Calculated properties

- AlCuTi2 (P4/mmm): HSE06 volume of the conventional unit cell (Z = 1) 60.52 Å³, volume per atom 15.13 Å³